{"formula": "RbGaO₂", "sg": "Pbca, No. 61", "xc": "r2SCAN meta-GGA", "formation energy [eV/atom]": -2.0}
{"formula": "Re₃S₄Te₂", "sg": "P3m1, No. 156", "xc": "SCAN+rVV10", "formation energy [eV/atom]": -0.1}
{"formula": "Ba₂Pd₂Ga", "sg": "Fdd2, No. 43", "xc": "r2SCAN meta-GGA", "formation energy [eV/atom]": -0.6}
{"formula": "CdCoOS", "sg": "P4/nmm", "xc": "MS2", "remark": "doubtful: it includes the strain energy of another functional's geometry", "formation energy [eV/atom]": -0.7}
{"formula": "Y4Ni3Ge12", "sg": "Pmm2", "xc": "r2SCAN meta-GGA", "formation energy [eV/atom]": -0.6}
{"formula": "YbU(BO₃)₂", "sg": "R3̄, No. 148", "xc": "r2SCAN+U", "formation energy [eV/atom]": -3.2}
{"formula": "Y₃Ir₂Si₄", "sg": "C2/m, No. 12", "xc": "r2SCAN meta-GGA", "formation energy [eV/atom]": -1.0}
{"formula": "FeSnSe₂O₆", "sg": "P1̄, No. 2", "xc": "r2SCAN+U+rVV10", "formation energy [eV/atom]": -1.3}
{"formula": "Ba₁₂Pd₅Pt", "sg": "C2/m, No. 12", "xc": "r2SCAN+rVV10", "formation energy [eV/atom]": -0.5}
{"formula": "Zr2Ti3Al", "sg": "P-62c", "xc": "r2SCAN meta-GGA", "formation energy [eV/atom]": -0.2}
{"formula": "Ag", "sg": "R3̄m, No. 166", "xc": "r2SCAN meta-GGA", "formation energy [eV/atom]": 0.0}
{"formula": "Ag₅Cr₂F₁₂", "sg": "C2/m, No. 12", "xc": "r2SCAN+U", "formation energy [eV/atom]": -2.0}